- KNbO3/SrZrO3 heterojunction, pseudomorphic on KTaO3(001): a dielectric-dependent hybrid+SOC valence-band edge of KNbO3 above that of SrZrO3 0.414 eV, calculated band gap of KNbO3 2.902 eV, calculated band gap of SrZrO3 5.897 eV
- Al0.125Ga0.875P0.375Sb0.625/In0.1875Al0.8125As0.375P0.3125Sb0.3125 heterojunction, pseudomorphic on GaAs0.5625Sb0.4375(001): HSE06+SOC valence-band edge of Al0.125Ga0.875P0.375Sb0.625 above that of In0.1875Al0.8125As0.375P0.3125Sb0.3125 0.519 eV, calculated band gap of Al0.125Ga0.875P0.375Sb0.625 1.195 eV, calculated band gap of In0.1875Al0.8125As0.375P0.3125Sb0.3125 1.515 eV
- β-Al0.25In0.25Ga1.5O3/β-Al0.25Ga1.75O3 heterojunction, pseudomorphic on β-Ga2O3(−201): a dielectric-dependent hybrid+SOC (remark: this method failed a lab check: barrier for holes) valence-band edge of β-Al0.25In0.25Ga1.5O3 above that of β-Al0.25Ga1.75O3 0.104 eV
- Ge0.90625Sn0.09375/Al0.25Ga0.75As on Ge(110): HSE06+SOC valence-band edge of Ge0.90625Sn0.09375 above that of Al0.25Ga0.75As 0.946 eV, calculated band gap of Ge0.90625Sn0.09375 0.364 eV, calculated band gap of Al0.25Ga0.75As 1.625 eV
- β-AlIn0.25Ga0.75O3/β-Al0.5Ga1.5O3 heterojunction, pseudomorphic on β-Ga2O3(−201): a dielectric-dependent hybrid+SOC (remark: this method failed a lab check: barrier for holes) valence-band edge of β-AlIn0.25Ga0.75O3 above that of β-Al0.5Ga1.5O3 -0.024 eV
- CdSe0.1875Te0.8125/InSb on InSb(110): HSE06+SOC valence-band edge of CdSe0.1875Te0.8125 above that of InSb -0.761 eV, calculated band gap of CdSe0.1875Te0.8125 1.093 eV, calculated band gap of InSb 0.077 eV
- LaScO3/AgTaO3 heterojunction, pseudomorphic on KNbO3(001): a dielectric-dependent hybrid+SOC valence-band edge of LaScO3 above that of AgTaO3 -0.647 eV, calculated band gap of LaScO3 6.197 eV, calculated band gap of AgTaO3 3.225 eV
- K0.5Ag0.5TaO3/SrSnO3 on CaSnO3(001): a dielectric-dependent hybrid+SOC valence-band edge of K0.5Ag0.5TaO3 above that of SrSnO3 0.778 eV, calculated band gap of K0.5Ag0.5TaO3 3.59 eV, calculated band gap of SrSnO3 4.52 eV
- In0.5Al0.5P/In0.3125Al0.6875As heterojunction, pseudomorphic on In0.5Al0.5P(001): HSE06+SOC valence-band edge of In0.5Al0.5P above that of In0.3125Al0.6875As -0.512 eV, calculated band gap of In0.5Al0.5P 2.191 eV, calculated band gap of In0.3125Al0.6875As 1.789 eV
- GaP0.625Sb0.375/Ge0.96875Sn0.03125 on Ge(110): HSE06+SOC valence-band edge of GaP0.625Sb0.375 above that of Ge0.96875Sn0.03125 -0.389 eV, calculated band gap of Ge0.96875Sn0.03125 0.579 eV
- KTaO3/LaScO3 heterojunction, pseudomorphic on KTaO3(001): a dielectric-dependent hybrid+SOC valence-band edge of KTaO3 above that of LaScO3 -0.128 eV, calculated band gap of KTaO3 3.775 eV, calculated band gap of LaScO3 6.200 eV
- CaZrO3/K0.5Ag0.5TaO3 heterojunction, pseudomorphic on KTaO3(001): a dielectric-dependent hybrid+SOC valence-band edge of CaZrO3 above that of K0.5Ag0.5TaO3 -0.585 eV, calculated band gap of CaZrO3 6.178 eV, calculated band gap of K0.5Ag0.5TaO3 3.576 eV
- β-Al0.25In0.25Ga1.5O3/β-Ga2O3 heterojunction, pseudomorphic on β-Al0.25In0.25Ga1.5O3(010): a dielectric-dependent hybrid+SOC (remark: this method failed a lab check: barrier for holes) valence-band edge of β-Al0.25In0.25Ga1.5O3 above that of β-Ga2O3 0.004 eV
- LaScO3/Ba0.5Pb0.5TiO3 heterojunction, pseudomorphic on Ba0.5Pb0.5TiO3(001): a dielectric-dependent hybrid+SOC valence-band edge of LaScO3 above that of Ba0.5Pb0.5TiO3 -0.669 eV, calculated band gap of LaScO3 6.21 eV, calculated band gap of Ba0.5Pb0.5TiO3 2.67 eV
- BaHf0.25Sn0.75O3/LaLuO3 heterojunction, pseudomorphic on LaLuO3(001): a dielectric-dependent hybrid+SOC valence-band edge of BaHf0.25Sn0.75O3 above that of LaLuO3 -0.844 eV, calculated band gap of BaHf0.25Sn0.75O3 4.354 eV, calculated band gap of LaLuO3 6.562 eV
- LaScO3/Sr0.5Pb0.5ZrO3 heterojunction, pseudomorphic on LaScO3(001): a dielectric-dependent hybrid+SOC valence-band edge of LaScO3 above that of Sr0.5Pb0.5ZrO3 -0.851 eV, calculated band gap of LaScO3 6.168 eV, calculated band gap of Sr0.5Pb0.5ZrO3 4.166 eV